With r²SCAN, we obtain for NaGdMo2O8 in I-4 a magnetization of 0.53 T. Calculations on BiLa4Sb2P in P2/m, no. 10 with r2SCAN+rVV10 yield a lanthanum 5d density of states at the Fermi energy per eV per lanthanum atom of 0.057, a lanthanum 4f density of states at the Fermi energy per eV per lanthanum atom of 0.016, a bismuth 6s density of states at the Fermi energy per eV per bismuth atom of 0.00, a bismuth 6p density of states at the Fermi energy per eV per bismuth atom of 0.068, an antimony 5s density of states at the Fermi energy per eV per antimony atom of 0.00 and an antimony 5p density of states at the Fermi energy per eV per antimony atom of 0.066. Calculations on the Cl_{Te}–Al_{Zn} pair in zinc-blende ZnTe with HSE06 (remark: Al_Zn–Cl_Te(-2) can rearrange into a lower defect; the host may rearrange around Al_Zn–Cl_Te(-2); Al_Zn–Cl_Te can rearrange into a lower defect; the host may rearrange around Cl_Te(-1)) yield an E_b (positive = bound) for Al_{Zn}^{1+} + Cl_{Te}^{1-} + 2 e⁻ ⇌ (Al_{Zn}–Cl_{Te})^{2-} of 0.84 eV. With r2SCAN+rVV10 with HSE06 band edges, we obtain for Sb (0001) deposited on NaCl (001) a Schottky barrier to the conduction band of 3.55 eV. Calculations on p-type carriers in carobbiite (potassium fluoride) with HSE06 with spin–orbit coupling (remark: The holes are so heavy that they may hop rather than move in bands, which the calculation assumes) yield an absolute Seebeck coefficient S(T = 900 K) at doping level N = 1e+18 cm⁻³ of 998 uV/K, an absolute Seebeck coefficient S(T = 900 K) at doping level N = 1e+19 cm⁻³ of 799 uV/K, an absolute Seebeck coefficient S(T = 900 K) at doping level N = 1e+20 cm⁻³ of 601 uV/K and an absolute Seebeck coefficient S(T = 900 K) at doping level N = 1e+21 cm⁻³ of 402 uV/K. Calculations on EuSnAs2O8 in C2/m, no. 12 with r²SCAN yield a minimum As–O interatomic distance of 1.66 Å, a minimum Sn–O interatomic distance of 2.02 Å and a minimum Eu–O interatomic distance of 2.51 Å. With r²SCAN, we obtain for spinel In5AgS8 a Froehlich coupling parameter of the electron polaron of 0.450, an electron polaron stabilization energy of 16 meV, a polaron-renormalized electron effective mass of 0.13 mₑ and an effective LO phonon energy ħω_LO of 36 meV. Calculations on CdRb4F6 in R-3c, no. 167 with r²SCAN yield an EFG V_zz (Cd) of 0.08 ×10²¹ V/m², a Cd quadrupolar asymmetry parameter η_Q of 0.00, an EFG V_zz (F) of 4.65 ×10²¹ V/m² and a F quadrupolar asymmetry parameter η_Q of 0.16. With r2SCAN+rVV10, we obtain for Sr4AsPBr2 in P2/m, no. 10 a ΔE_hull of 1 meV/atom, a cohesive energy of the solid of 4.01 eV atom⁻¹ and a calculated density of 4.01 g cm⁻³. With r²SCAN, we obtain for amorphous Zr69Ca19B7P5 (remark: a learned potential made the glass; the alloy has partly unmixed) a DC electrical resistivity at 300 K in the Kubo–Greenwood formalism of 210 μΩ cm. Calculations on a neutral O vacancy (3-fold site) in ScAgCr2O8 in I-4m2 (36-atom cell) with PBEsol+DMFT yield a maximum long-time d-shell magnetic moment in the paramagnetic phase of 1.608 μB and a maximum equal-time d-shell moment of 2.140 μB. Calculations on Hg2SeTe in I-42d, no. 122 with PBEsol (remark: doubtful: two programs disagree under PBEsol) yield a volume of 31.6 A^3/atom. With r²SCAN, we obtain for Cd2P3Cl in C2/c, no. 15 (300 K) a cubic anharmonic force as a percentage of the harmonic force at classical thermal displacements of 17, a 100 × τ_4ph⁻¹/τ_total⁻¹ for heat-carrying modes of 23 and a percentage contribution of tunneling to thermal conductivity of 6. With r²SCAN, we obtain for Al3Co2La5 in Cmcm, no. 63 an EFG V_zz (Co) of 7.61 ×10²¹ V/m², a Co quadrupolar asymmetry parameter η_Q of 0.13, an absolute value of eQV_zz/h at the cobalt nucleus of 77.3 MHz and a highest nuclear quadrupole resonance frequency of cobalt of 16.5 MHz. Calculations on TlMn(SeO4)2 in C2/m with r²SCAN yield a ΔE_hull of 68 meV/atom, a cohesive energy of the solid of 3.78 eV atom⁻¹, a calculated density of 4.75 g cm⁻³ and a ΔH_f (incl. SOC) of -1.002 eV atom⁻¹. Calculations on p-type carriers in BiAg2LaO2Se2 in P4mm, no. 99 with HSE06 with spin–orbit coupling yield a maximum power factor per unit relaxation time (PF/τ) at 300 K of 25 ×10¹⁰ W/(m K² s), a maximum power factor per unit relaxation time (PF/τ) at 600 K of 43 ×10¹⁰ W/(m K² s) and a maximum power factor per unit relaxation time (PF/τ) at 900 K of 53 ×10¹⁰ W/(m K² s). Calculations on GaH2P3O10·2H2O in P2/c, no. 13 with r2SCAN+rVV10 yield a theoretical E_g of 6.15 eV. With r2SCAN+rVV10, we obtain for SrLaCuSe2S in Cmcm (remark: without LO-TO splitting) a highest phonon wavenumber at q = 0 (without LO–TO splitting) of 290 1/cm. With r²SCAN, we obtain for Cu2La2Si3 in Cmcm, no. 63 an average La Bader charge of 1.42 e, an average Cu Bader charge of -0.22 e and an average Si Bader charge of -0.80 e. With r²SCAN, we obtain for InRh3Mg2 in Cmmm, no. 65 an interband ε_2 at 3 eV of 8.9 and an interband ε_2 at 5 eV of 8.0. Calculations on La3Pd2Ga3 in P-62m with r²SCAN yield a lanthanum 5d density of states at the Fermi energy per eV per lanthanum atom of 0.82, a lanthanum 4f density of states at the Fermi energy per eV per lanthanum atom of 0.13, a palladium 4d density of states at the Fermi energy per eV per palladium atom of 0.18, a gallium 4s density of states at the Fermi energy per eV per gallium atom of 0.047 and a gallium 4p density of states at the Fermi energy per eV per gallium atom of 0.68. Calculations on neutral V_{P} in B6N5P in Pmm2, no. 25 (48-atom supercell, referenced to the pure elements) with vdW-DF3-opt2 (remark: doubtful: it includes the strain energy of another functional's geometry) yield an E_form of 0.61 eV. Calculations on Mg_{Pr} in Pr3Rb3P4S16 in P-1, no. 2 (Wyck. 2i, x/a = 0.25, y/b = 0.47, z/c = 1.0) with r2SCAN+rVV10 with HSE06 band edges (remark: further charges may be stable; 4f levels left out) yield a (0/1-) acceptor level above the valence band of 0.75 eV and a (0/1-) acceptor level below the conduction band of 2.52 eV. Calculations on Sc5Co2Zn in I4/mcm with r²SCAN yield an absolute value of eQV_zz/h at the zinc nucleus of 4.23 MHz and a highest nuclear quadrupole resonance frequency of zinc of 1.24 MHz. Calculations on (NO2)NbF6 in Cmmm with r2SCAN+rVV10 yield an E_form of -2.30 eV atom⁻¹. Calculations on PtNi12Sb3 in P4/mmm, no. 123 with r²SCAN yield a worst-axis resistivity scaling figure of merit ρ_0 × λ of 35.6 ×10⁻¹⁶ Ω m² and a spin polarization of the current of 3 %. With r²SCAN, we obtain for a CuSr2O4(001) slab in I4/mmm, no. 139 an electron work function of 3.78 eV. With r2SCAN+rVV10, we obtain for Ta2OTe4Br10 in P-1, no. 2 a rate of change of the band gap with pressure of -97.9 meV/GPa, a theoretical slope of E_g versus the natural logarithm of volume of 1.58 eV, a theoretical change in the smallest direct energy gap per unit volumetric strain of 1.70 eV and a bulk modulus of 16.1 GPa. Calculations on K2NaMnF6 in I4/mmm with HSE06 yield a theoretical minimum vertical gap between the valence and conduction bands of 3.59 eV. With r2SCAN+rVV10, we obtain for strontium tetrachloroaluminate in P2/c, no. 13 an in-plane electron effective mass of 0.45 mₑ, a density-of-states mass of conduction electrons of 0.54 mₑ, a N_C (300 K) of 9.8e+18 cm⁻³, an energy separation between the two lowest conduction bands of 0.68 eV, a valence-band hole effective mass of 4.3 mₑ and a m_h* (∥ layers) of 3.6 mₑ. Calculations on oxygen interstitial at the interface between CoSi2(001) and Si(001), with half an atomic layer of cobalt (incorporated dose: 1.69x10^14 at/cm2) with r²SCAN (remark: the contact is strongly strained; an idealized interface; this method failed its lab check) yield an energy of an interstitial in Si away from the interface, relative to the main interface site of 0.49 eV, a relative energy of the interface interstitial (main interface site as zero) of 0.00 eV, an E(Co site, bulk CoSi2) − E(main interface site) of 1.75 eV and an interstitial energy in the CoSi2 interior with respect to the main interface site of 1.74 eV. Calculations on I_{S} in 2H-molybdenum disulfide in P63/mmc, no. 194 (at the chemical potential limit most favorable to the defect) with r2SCAN+rVV10 with HSE06 band edges yield a defect formation energy of the +1 charge state for E_F at the valence band edge of 1.12 eV, a defect formation energy of the 0 charge state for E_F at the valence band edge of 2.16 eV and a defect formation energy of the -1 charge state for E_F at the valence band edge of 3.51 eV.